With DFT-r2SCAN, we obtain for a (001) slab of CrRhSnO₆ in P4₂nm (outermost layer CrO₂, subsurface RhO₂) a work function of 7.1 eV.
With DFT-r2SCAN, we obtain for a (012) slab of Hf₃CN in Fddd a work function of 3.2 eV.
With r²SCAN+rVV10, we obtain for a (101̄0) slab of La₅Bi₃ in P6₃/mcm (outermost layer Bi, subsurface La) a work function of 3.5 eV.
With DFT-r2SCAN, we obtain for a (101̄7) slab of TiTa₂W₃Re₄ in R3̄m a work function of 4.5 eV.
Calculations on a (110) slab of Ca₂Pd₂In in C2/c (outermost layer Pd, subsurface Ca) with DFT-r2SCAN yield a work function of 3.4 eV.
With DFT-r2SCAN, we obtain for a (100) slab of CaMg₄Si₃ in P4/mmm (outermost layer CaMg₂Si, subsurface Mg₂Si₂) a work function of 3.6 eV.
Calculations on a (110) slab of HfZr₃NbN₅ in I4mm (film thickness 6.8 Å) with DFT (LDA) yield a work function of 2.5 eV.
With DFT-PBEsol, we obtain for a (100) slab of La₆PtZn₅ in Cmmm (film thickness 7.8 Å) a work function of 3.2 eV.
With DFT-r2SCAN, we obtain for a (210) slab of HfZr₃C₄ in Pm3̄m (outermost layer HfZrC₂, subsurface Zr₂C₂) a work function of 3.6 eV.
Calculations on a (213) slab of VBe₄ in I4/mmm with DFT-r2SCAN yield a work function of 4.4 eV.
Calculations on the (103) surface of CuAgZn2 in P4/mmm with DFT-r2SCAN yield a work function of 4.5 eV.
Calculations on a (100) slab of Zr₂Pt₂Ga in C2/c (film thickness 8.8 Å) with DFT-HSE06 yield a work function of 3.9 eV.
Calculations on a (011) slab of Sc₃Mg₄Al in Immm (outermost layer half a plane of Mg, subsurface Sc and Mg) with DFT-r2SCAN yield a work function of 3.5 eV.
Calculations on a (101) slab of SrAg₂GeSi in I4mm (outermost layer half a plane of Sr, subsurface Ag and Ge) with DFT-r2SCAN yield a work function of 2.5 eV.
With DFT-r2SCAN, we obtain for a (110) slab of AlIrO₄ in Cmmm (outermost layer O, subsurface Al) a work function of 8.2 eV.
Calculations on a (011̄2) slab of Zr₂VMo₃ in R3̄m (outermost layer VMo, subsurface Zr) with DFT-r2SCAN yield a work function of 3.6 eV.
Calculations on the (10-10) surface of Th5CSb3 in P63/mcm with DFT-r2SCAN yield a work function of 3.6 eV.
Calculations on a (001) slab of α-YC₂ (outermost layer C, subsurface Y) with DFT-r2SCAN yield a work function of 4.2 eV.
Calculations on the (111) surface of B2 ScRh in Pm-3m (ending in half a plane of Rh over Sc) with DFT-r2SCAN yield a work function of 3.6 eV.
Calculations on a (0001) slab of Zr₅AlSn₃ in P6₃/mcm (outermost layer 2 Zr (out of Zr₂Al), subsurface Zr₃Sn₃) with DFT-r2SCAN yield a work function of 3.0 eV.
With DFT-r2SCAN, we obtain for the (10-11) surface of MnSn in P6/mmm (ending in Sn over MnSn) a work function of 4.6 eV.
Calculations on a (100) slab of ScNb₂Si₂ in P4/mbm (film thickness 10.3 Å) with HISS yield a work function of 3.8 eV.
With DFT-r2SCAN, we obtain for the (013) surface of TaNiOs in Pnma (no spin) a work function of 4.9 eV.
Calculations on a (001) slab of TaNbMn₂ in P4/mmm (outermost layer Nb, subsurface Mn) with DFT-r2SCAN yield a work function of 4.3 eV.
Calculations on a (112̄3) slab of Zr₂IrAl₃ in R3̄m with DFT-r2SCAN yield a work function of 4.0 eV.
Calculations on the (0001) surface of Sr2Rh3Ge in R-3m with DFT-r2SCAN yield a work function of 2.2 eV.
Calculations on the (0001) surface of CdSnAsP in R3m (ending in As over Sn) with r²SCAN+rVV10 yield a work function of 5.4 eV.
Calculations on a (101) slab of Sr₅Si₃ in I4/mcm (outermost layer Sr, subsurface Sr and Si) with DFT-r2SCAN yield a work function of 2.1 eV.
Calculations on the (11-22) surface of Li2NiMo3N6 in P63/mcm with DFT-r2SCAN yield a work function of 5.2 eV.
With DFT-r2SCAN, we obtain for a (114) slab of Ti₂Ru₄BeSi in I4₁/amd a work function of 4.2 eV.
With DFT-HSE06, we obtain for a (001) slab of IrPt₈ in I4/mmm (film thickness 5.8 Å) a work function of 5.8 eV.
Calculations on a (010) slab of ZrTa₅C₅ in C2/m with DFT-r2SCAN yield a work function of 3.5 eV.